Simulation summary

[r2SCAN] Hf4 N8 Ta3 (space group R-3m): density = 13.10 g/cm^3, ΔE vs. competing phases = 135 meV per atom, cohesive energy of the solid = 7.38 eV/atom, D(EF) = 0.33 per eV per atom
[r2SCAN+rVV10] Ca1 Eu2 H6 (space group P-62m): density = 5.13 g/cm^3, ΔE vs. competing phases = 8 meV per atom, cohesive energy of the solid = 3.04 eV/atom
[r2SCAN] Ba1 Mg2 Tl2 (space group I4/mmm): density = 6.54 g/cm^3, ΔE vs. competing phases = -24 meV per atom, cohesive energy of the solid = 2.28 eV/atom, D(EF) = 0.45 per eV per atom
[r2SCAN] I3 Rb1 Sn1 (space group Pnma): density = 4.33 g/cm^3, ΔE vs. competing phases = 8 meV per atom, cohesive energy of the solid = 2.58 eV/atom
[HSE06] Be1 Eu2 F2 Si1 (space group R3m): density = 5.61 g/cm^3
[r2SCAN+U] Fe2 O3 (space group Pmma): density = 4.76 g/cm^3, ΔE vs. competing phases = 80 meV per atom; vs expt.: Fe2 O3 (rhombohedral, R-3c): density = 5.2749 g/cm³ (300 K)
[r2SCAN] As4 La1 Ru4 Sr1 (space group C2/m): density = 7.95 g/cm^3, ΔE vs. competing phases = 9 meV per atom, cohesive energy of the solid = 5.05 eV/atom, D(EF) = 0.49 per eV per atom
[r2SCAN+rVV10] Ga1 In1 Mg1 Te4 (space group R3m): density = 5.30 g/cm^3, cohesive energy of the solid = 3.07 eV/atom